First-principles data

When a Bi(01-12) contact to 1L ZrNCl is calculated with r2SCAN+rVV10, the work of adhesion W_adh for rigid separation is 0.260 J/m^2 and the contact work function is 4.181 eV.
When a CoSi2(111) contact to 1L SnS2 is calculated with r2SCAN+rVV10, the work of adhesion W_adh for rigid separation is 0.862 J/m^2, the interface distance d is 2.19 Å and the contact work function is 5.14 eV.
When monolayer ZrS2 on TiS2 is calculated with r2SCAN+rVV10, the work of adhesion W_adh for rigid separation is 0.245 J/m^2, the interface distance d is 3.255 Å, the contact work function is 5.992 eV and the vacuum level shift on adding the 2D layer is -0.059 eV.
When a VS2 contact to 1L arsenene is calculated with r2SCAN+rVV10, the work of adhesion W_adh for rigid separation is 0.290 J/m^2, the interface distance d is 3.268 Å, the contact work function is 5.675 eV and the vacuum level shift on adding the 2D layer is -0.528 eV.